Simulation summary

Compound	Space group	Method	Result
MgTe2 (magnesium ditelluride)	Pnnm	r2SCAN+rVV10	elastic modulus c11 92.4 GPa; elastic modulus c12 28.8 GPa; elastic modulus c13 21.4 GPa; elastic modulus c22 78.1 GPa; elastic modulus c23 27.1 GPa; elastic modulus c33 61.7 GPa
V3OF11	Pc	r2SCAN+U+rVV10	elastic modulus c11 36.0 GPa; elastic modulus c12 11.9 GPa; elastic modulus c13 12.7 GPa; elastic modulus c22 42.8 GPa; elastic modulus c23 27.7 GPa; elastic modulus c33 81.7 GPa
AgZn3(CO3)4	C2	r2SCAN and HSE06	elastic modulus c11 160 GPa; elastic modulus c12 95.7 GPa; elastic modulus c13 103 GPa; elastic modulus c22 216 GPa; elastic modulus c23 86.0 GPa; elastic modulus c33 169 GPa
Y4As2PSe	P2/m	r2SCAN	elastic modulus c11 160 GPa; elastic modulus c12 41.1 GPa; elastic modulus c13 54.6 GPa; elastic modulus c22 160 GPa; elastic modulus c23 54.6 GPa; elastic modulus c33 145 GPa
intermetallic Ru5PdGa6	Immm	r2SCAN	elastic modulus c44 108 GPa; elastic modulus c55 98.6 GPa; elastic modulus c66 103 GPa
Ba2Sc2O5	Pbam	r2SCAN	elastic modulus c11 183 GPa; elastic modulus c12 51.5 GPa; elastic modulus c13 82.1 GPa; elastic modulus c22 169 GPa; elastic modulus c23 102 GPa; elastic modulus c33 156 GPa
ZnAl2Te3Se	P1	r2SCAN+rVV10	elastic modulus c45 -0.2 GPa; elastic modulus c46 -0.1 GPa; elastic modulus c56 0.5 GPa
intermetallic Sr3In4Bi4	Immm	r2SCAN+rVV10	elastic modulus c11 50.5 GPa; elastic modulus c12 29.0 GPa; elastic modulus c13 23.2 GPa; elastic modulus c22 59.7 GPa; elastic modulus c23 28.7 GPa; elastic modulus c33 64.7 GPa
LaY2Pd2AgIn3	Amm2	r2SCAN	elastic modulus c44 36.3 GPa; elastic modulus c55 50.2 GPa; elastic modulus c66 40.3 GPa
intermetallic Pd8Pt2Ga	C2/m	r2SCAN	elastic modulus c44 78.2 GPa; elastic modulus c55 30.5 GPa; elastic modulus c66 75.5 GPa; elastic modulus c15 -13.5 GPa; elastic modulus c25 -5.2 GPa; elastic modulus c35 16.8 GPa
La3PO3	C2/m	r2SCAN	elastic modulus c44 31.3 GPa; elastic modulus c55 37.0 GPa; elastic modulus c66 13.5 GPa; elastic modulus c15 -14.3 GPa; elastic modulus c25 -6.0 GPa; elastic modulus c35 3.3 GPa
C20H24N2O10	P-1	r2SCAN+rVV10	elastic modulus c24 2.0 GPa; elastic modulus c25 -0.2 GPa; elastic modulus c26 11.4 GPa; elastic modulus c34 9.1 GPa; elastic modulus c35 4.6 GPa; elastic modulus c36 9.6 GPa
kieserite-type CoSeO4·H2O	-	r2SCAN+U	elastic modulus c46 10.2 GPa
AgCoF6 (silver cobalt fluoride)	P-1	r2SCAN+U+rVV10	elastic modulus c45 -1.3 GPa; elastic modulus c46 9.2 GPa; elastic modulus c56 18.6 GPa
CuInCr4Se8 (copper indium chromium selenide)	F-43m	r2SCAN	elastic modulus c11 108 GPa; elastic modulus c12 59.0 GPa; elastic modulus c44 41.0 GPa
intermetallic Sr2RhPtAl4	Amm2	r2SCAN	elastic modulus c11 124 GPa; elastic modulus c12 58.5 GPa; elastic modulus c13 33.5 GPa; elastic modulus c22 153 GPa; elastic modulus c23 22.4 GPa; elastic modulus c33 83.2 GPa
Rh2SnP	Pmmn	r2SCAN	elastic modulus c11 236 GPa; elastic modulus c12 125 GPa; elastic modulus c13 142 GPa; elastic modulus c22 280 GPa; elastic modulus c23 120 GPa; elastic modulus c33 216 GPa
YIr3Si2 (yttrium iridium silicide)	P6/mmm	r2SCAN	elastic modulus c11 389 GPa; elastic modulus c12 102 GPa; elastic modulus c13 152 GPa; elastic modulus c33 444 GPa; elastic modulus c44 112 GPa
intermetallic HfTi4Bi4	I4/m	r2SCAN	elastic modulus c11 75.8 GPa; elastic modulus c12 58.7 GPa; elastic modulus c13 33.2 GPa; elastic modulus c33 86.7 GPa; elastic modulus c44 37.4 GPa; elastic modulus c66 47.5 GPa
Y3MgO (yttrium magnesium oxide)	Pm-3m	r2SCAN	elastic modulus c11 132 GPa; elastic modulus c12 45.1 GPa; elastic modulus c44 59.8 GPa
NaH2PO4·2H2O	P212121	r2SCAN	elastic modulus c44 18.2 GPa; elastic modulus c55 20.6 GPa; elastic modulus c66 10.7 GPa
intermetallic Hf5MnRh4	P4/mmm	r2SCAN	elastic modulus c11 254 GPa; elastic modulus c12 165 GPa; elastic modulus c13 137 GPa; elastic modulus c33 295 GPa; elastic modulus c44 59.1 GPa; elastic modulus c66 66.1 GPa
CoGaV3Se8 (cobalt gallium vanadium selenide)	R3m	r2SCAN and PBEsol+U	elastic modulus c11 127 GPa; elastic modulus c12 36.1 GPa; elastic modulus c13 26.0 GPa; elastic modulus c33 119 GPa; elastic modulus c44 29.7 GPa; elastic modulus c14 8.3 GPa
NiAsO3	P1	r2SCAN+U	elastic modulus c45 -6.9 GPa; elastic modulus c46 5.7 GPa; elastic modulus c56 6.8 GPa